Calculated properties

PET-OMAD-S (machine-learned potential) gives PbSnIr (P4/mmm) ((2+2) SL) a shear modulus (Hill average) of 26.96 GPa, a Young's modulus (Hill average) of 74.33 GPa, a Poisson's ratio (Hill average) of 0.379, a longitudinal speed of sound in a polycrystal of 3.296 km/s, a transverse speed of sound in a polycrystal of 1.457 km/s and an elastic Debye temperature of 173.2 K. r2SCAN+rVV10 predicts that La2CaSe4 (I-42d) (at 300 kelvin) has a frequency below which heat is carried (50%) of 46 cm-1 and a frequency below which heat is carried (90%) of 134 cm-1. r2SCAN+DMFT at 600 K with a fixed double counting predicts that Fe2CrAl (F-43m) (double counting: fixed, bands: r2scan, kelvin: 600, wavelength: 5000) has a paramagnet's gap in DMFT's optics of 0.0 eV, a reflectance at 5000 nm by DMFT of 77 %, an absorption coefficient at 5000 nm by DMFT of 19.2 per μm, a weight of the conductivity under 0.5 eV by DMFT, as a share of the bands' of 61 %, a solar absorptance of a flat surface by DMFT of 36.8 % and a daylight transmittance of a metal's 10 nm film by DMFT of 20 %. DFT (r2SCAN) gives Rh3Sr2Sb (P63/mmc) a volume of 20.4 Å³ per atom.